{"formula": "Al1 Cu1 Ti1 Zn1", "sg": "Pmmm, No. 47", "xc": "HSE06", "remark": "doubtful: it relaxed to a cell whose proportions differ from the given one's by over 8%", "unit cell volume (Z = 1) [Å³]": 58.17}
{"formula": "B1 Pt1 S3", "sg": "R-3, No. 148", "xc": "r2SCAN", "unit cell volume (hexagonal axes) [Å³]": 530.1, "number of formula units Z": 6, "volume per atom [Å³]": 17.67}
{"formula": "Ba2 F2 Fe2 O1 Se2", "sg": "I4/mmm, No. 139", "xc": "r2SCAN", "unit cell volume (18 atoms) [Å³]": 343.7}
{"formula": "Cs2UO4", "sg": "I4/mmm", "xc": "r²SCAN+D4", "unit cell volume (Z = 2) [Å³]": 287.4, "volume per atom [Å³]": 20.53}
{"formula": "Ag2 Cl4 Zn1", "sg": "I-4, No. 82", "xc": "LDA", "unit cell volume [Å³]": 316.5, "number of atoms in the cell": 14}
{"formula": "Al1 Ga1 Hf4 S1", "sg": "P-1, No. 2", "xc": "PBEsol", "unit cell volume [Å³]": 260.5, "number of atoms in the cell": 14, "volume per atom [Å³]": 18.61}
{"formula": "Cd2 K1 O3 Rb1", "sg": "R-3m, No. 166", "xc": "PBE", "unit cell volume (hexagonal axes) [Å³]": 627.0, "number of atoms in the cell": 21}
{"formula": "O22 S4 Sb3 V1", "sg": "P1, No. 1", "xc": "r²SCAN+rVV10", "unit cell volume [Å³]": 360.3, "number of atoms in the cell": 30, "volume per atom [Å³]": 12.01}
{"formula": "Ba2 Pd1 S1", "sg": "R-3m, No. 166", "xc": "PBEsol", "unit cell volume (hexagonal axes, 12 atoms) [Å³]": 388.7}
{"formula": "U3O8", "sg": "Cmmm", "xc": "r²SCAN+U", "unit cell volume (Z = 2) [Å³]": 337.9, "volume per atom [Å³]": 15.36}
{"formula": "AlS", "sg": "I4/mmm", "xc": "LDA", "unit cell volume (8 atoms) [Å³]": 135.4, "volume per atom [Å³]": 16.93}
{"formula": "MgCd3S4", "sg": "P-43m", "xc": "r2SCAN", "unit cell volume [Å³]": 197.4, "number of atoms in the cell": 8}
{"formula": "Dy2 Ga7 Ge5", "sg": "P1, No. 1", "xc": "PBEsol", "unit cell volume [Å³]": 308.8, "number of formula units Z": 1}
{"formula": "Cd3 Hg2 Te6 Zn1", "sg": "P3m1, No. 156", "xc": "r2SCAN", "unit cell volume (12 atoms) [Å³]": 410.8}
{"formula": "Ag1 Al1 Au2", "sg": "P6_3/mmc, No. 194", "xc": "LDA", "unit cell volume (8 atoms) [Å³]": 136.5, "volume per atom [Å³]": 17.07}
{"formula": "C2 Cd1 N2", "sg": "P-3m1, No. 164", "xc": "r2SCAN", "unit cell volume (Z = 1) [Å³]": 89.85}
{"formula": "Bi2Ir2O7", "sg": "Fd-3m", "xc": "MACE-MPA-0 (machine-learned potential)", "unit cell volume (Z = 8) [Å³]": 1138}
{"formula": "Cd6 S4 Se1 Te1", "sg": "Cm, No. 8", "xc": "r2SCAN", "unit cell volume [Å³]": 657.7, "number of formula units Z": 2, "volume per atom [Å³]": 27.40}
{"formula": "Hg4 S1 Se3", "sg": "Pmn2_1, No. 31", "xc": "r²SCAN+rVV10", "unit cell volume [Å³]": 450.1, "number of formula units Z": 2}
{"formula": "Pb3Sn2S4Se", "sg": "I4mm", "xc": "PBEsol", "unit cell volume (Z = 2) [Å³]": 507.2}
{"formula": "H1 Nb1 Te2", "sg": "R3m, No. 160", "xc": "r²SCAN+rVV10", "unit cell volume (hexagonal axes, 12 atoms) [Å³]": 247.2, "volume per atom [Å³]": 20.60}
{"formula": "Ca2AuO3", "sg": "C2/m", "xc": "SevenNet-l3i5 (machine-learned potential)", "unit cell volume (12 atoms) [Å³]": 172.8}
{"formula": "Ni1 Pd1", "sg": "R-3m, No. 166", "xc": "PET-OMat-S (machine-learned potential)", "unit cell volume (hexagonal axes) [Å³]": 158.8, "number of formula units Z": 6, "volume per atom [Å³]": 13.23}
{"formula": "Li2HfN2", "sg": "P-3m1", "xc": "PBEsol", "unit cell volume [Å³]": 48.73, "number of atoms in the cell": 5}